Li6TeO6 (space group R-3) by MACE-MPA-0 (machine-learned potential) => E_f -1.88 eV/atom
GaSi3C3N (space group No. 6) by HSE06 => E_f -0.39 eV/atom
CuAg (space group P6/mmm) by SOGGA => E_f 0.29 eV/atom
RbTlSrCl6 (space group No. 163) by r2SCAN+rVV10 => E_f -1.89 eV/atom
Sr2In5Al3 (space group No. 115) by r2SCAN => E_f -0.34 eV/atom
Pd5Ag2Te (space group I4mm) by HSE06 => E_f -0.28 eV/atom
BaSnF4 (space group No. 129) by HSE06+D3 => E_f -3.24 eV/atom
Cs3MnCl5 (space group No. 140) by r2SCAN+U => E_f -2.09 eV/atom
V12PbAs3 (space group Fm-3) by PET-MAD-S 1.6 (machine-learned potential) => E_f -0.34 eV/atom
ScNi4Si3 (space group No. 194) by r2SCAN => E_f -0.59 eV/atom
Cd5S4Te (space group P3m1) by LDA (remark: doubtful: it includes the strain energy of another functional's geometry) => E_f -0.57 eV/atom
Na3LiSn2O6 (space group P1) by LDA => E_f -1.93 eV/atom
wurtzite GaP (space group No. 186) by r2SCAN => E_f -0.52 eV/atom; vs experimental value: GaP (F-43m): formation enthalpy -101 kJ/mol, or -0.523 eV/atom
ZrCo2Sn2 (space group Pmmn) by r2SCAN => E_f -0.23 eV/atom
CdHg3Ge2Si2P8 (space group No. 5) by vdW-DF-cx (remark: doubtful: it includes the strain energy of another functional's geometry) => E_f -0.05 eV/atom
Pd2Cu3 (space group No. 123) by r2SCAN => E_f -0.11 eV/atom
CaLuS2 (space group P4/mmm) by PET-OMAD-S (machine-learned potential) => E_f -1.96 eV/atom
CoAg7 (space group No. 69) by r2SCAN => E_f 0.13 eV/atom
Mg2RhAg (space group No. 225) by PBEsol => E_f -0.34 eV/atom
LaGaGe2O7 (space group No. 14) by r2SCAN => E_f -2.38 eV/atom
Co3NiMn4 (space group No. 229) by PBEsol => E_f 0.04 eV/atom
Mo6SnGe (space group No. 123) by r2SCAN => E_f 0.20 eV/atom
SrRuSn2 (space group No. 11) by r2SCAN => E_f -0.41 eV/atom
SrCu2S2 (space group No. 139) by PET-OMAD-S (machine-learned potential) => E_f -0.97 eV/atom